Simulation summary

| formula | space group | method | remark | result |
|---|---|---|---|---|
| HgAu2SiS4 | I-42m, No. 121 | DFT (r2SCAN) | - | unit cell volume (16 atoms) 352.1 Å³ |
| Al2In4N3As3 | P3m1, No. 156 | DFT (r2SCAN) | - | volume of the conventional unit cell (Z = 1) 236.0 Å³ |
| SnSi7C8 | R3m, No. 160 | PET-OMAD-S (machine-learned potential) | - | unit cell volume (hexagonal axes) 528.0 Å³; number of formula units Z 3; volume per atom 11.00 Å³ |
| GaO2H2F | P-1, No. 2 | vdW-DF3-opt2 | - | cell volume (Z = 8) 401.3 Å³ |
| Zr2LaKO6 | Pmm2, No. 25 | DFT (r2SCAN) | doubtful | cell volume V 142.1 Å³; number of formula units Z 1 |
| TlYSe2 | R-3m, No. 166 | DFT (LDA) | - | volume of the unit cell (hexagonal axes) 320.1 Å³; number of atoms in the cell 12 |
| LaSO5H | P2_1/c, No. 14 | DFT (r2SCAN) | - | unit cell volume 386.9 Å³; number of atoms in the cell 32 |
| HfNaRbTe3 | C2/c, No. 15 | r2SCAN+rVV10 | - | unit cell volume (24 atoms) 879.6 Å³ |
| AgYSe2 | P2/m, No. 10 | PET-OMat-S+D3(BJ) (machine-learned potential) | - | cell volume V (8 atoms) 202.4 Å³; volume per atom 25.30 Å³ |
| Co6Fe | C2/m, No. 12 | DFT (r2SCAN) | - | cell volume V 155.1 Å³; number of formula units Z 2 |
| HgCd3SSe3 | Pm, No. 6 | PET-OMAD-S (machine-learned potential) | - | unit cell volume (8 atoms) 219.3 Å³ |
| Mo3PtSe3STe4 | Cm | PET-MAD-S 1.6 (machine-learned potential) | - | unit cell volume (24 atoms) 553.9 Å³ |